When Cu2Ga2Te3S(210) surface (space group #5) is calculated with r2SCAN+rVV10, the γ_surf is 0.6 J/m2.
When the (111) surface of TiW2Co (space group Fm-3m) is calculated with PBEsol, the γ_surf is 2.8 J/m2.
When the (101) surface of Ga3O3N (space group Imm2) is calculated with r2SCAN, the γ_surf is 1.5 J/m2.
When minrecordite CaZn(CO3)2(10-14) surface is calculated with r2SCAN, the γ_surf is 0.5 J/m2.
When Mg2Si2AsP3(30-1) surface (space group #5) is calculated with r2SCAN, the γ_surf is 0.9 J/m2.
When Bi3Te4(10-11) surface (space group #166) (top layer Te, then Bi, Te and Bi) is calculated with r2SCAN+rVV10, the γ_surf is 0.4 J/m2.
When ZrTi3N3(10-17) surface (space group #160) is calculated with r2SCAN, the γ_surf is 1.7 J/m2.
When Sr(BF4)3(10-11) surface (space group #176) (top layer half a layer of F, then F (out of BF), F (out of BF), B (out of BF), F, B (out of BF), half a layer of F and 3 F) is calculated with r2SCAN (remark: The work function lies outside the usual range, so it may be wrong), the γ_surf is 0.1 J/m2.
When YMgAu2(331) surface (space group #225) is calculated with r2SCAN, the γ_surf is 1.1 J/m2.
We ran HSE06 on the (100) surface of Pt2Al (space group Pnma) (10.8 Å film) (remark: doubtful: it includes the strain energy of another functional's geometry) and found that its γ_surf is 2.0 J/m2.
We ran r2SCAN on MgPd4Pt35(110) surface (space group #87) and found that its γ_surf is 2.1 J/m2.
When Ag2S3(11-1) surface (space group #15) is calculated with r2SCAN (remark: may be polar), the γ_surf is 0.3 J/m2.
We ran r2SCAN on the (11-23) surface of Ce2NiRh3 (space group R-3m) and found that its γ_surf is 1.4 J/m2.
When the (10-17) surface of CaCdS2 (space group R-3m) is calculated with r2SCAN+rVV10, the γ_surf is 0.8 J/m2.
When MgB12H9(111) surface (space group #8) is calculated with r2SCAN (remark: may be polar), the γ_surf is 0.6 J/m2.
When perovskite thulium cobaltite(100) surface (spin-unpolarized) is calculated with r2SCAN+U, the γ_surf is 2.0 J/m2.
We ran r2SCAN on the (001) surface of ZrIn2 (space group I41/amd) (ending in In over Zr) and found that its γ_surf is 1.1 J/m2.
We ran LDA on the (10-10) surface of Sc2Zn3Al (space group P63/mmc) (13.6 Å film) (remark: doubtful: it includes the strain energy of another functional's geometry) and found that its γ_surf is 1.6 J/m2.
When a (100)-oriented surface of irarsite (IrAsS) (space group #198) is calculated with r2SCAN, the γ_surf is 1.5 J/m2.
We ran r2SCAN on the (211) surface of Ga2SbP (space group I-42d) and found that its γ_surf is 0.7 J/m2.
When UGe3(111) surface (space group #221) (9.6 Å thick film) is calculated with r2SCAN+SOC, the γ_surf is 1.2 J/m2.
When the (30-1) surface of MgNiIr5CdB2 (space group P2/m) (no spin) is calculated with r2SCAN, the γ_surf is 2.0 J/m2.
We ran r2SCAN on HgBeSi2N4(102) surface (space group #82) and found that its γ_surf is 1.7 J/m2.
When Ba15Cu32GeO32(101) surface (space group #119) is calculated with r2SCAN (remark: perhaps lowered by a distortion), the γ_surf is 0.9 J/m2.